First-principles data

## Na4CuMn5O10 in #12
DFT (r2SCAN) results
density: 4.50 g/cm³
E_coh per atom: 4.58 eV per atom

## Ni2ZrGa in #194
DFT (r2SCAN) results
density: 8.04 g/cm³
E_coh per atom: 5.07 eV per atom
total DOS at the Fermi energy: 0.63 per eV per atom

## Ni2TiAl in #225
DFT (r2SCAN) results
density: 6.39 g/cm³
energy relative to the most stable decomposition products: -53 meV atom⁻¹
E_coh per atom: 5.03 eV per atom
total DOS at the Fermi energy: 0.83 per eV per atom
measured: density 6.38 g/cm³ (DO3)

## 2H-molybdenum diselenide
r2SCAN+rVV10 results
density: 6.81 g/cm³
energy relative to the most stable decomposition products: -241 meV atom⁻¹
E_coh per atom: 4.56 eV per atom
measured: density 6.98 g/cm³ (2H), cohesive energy 4.55 eV per atom (heats of formation)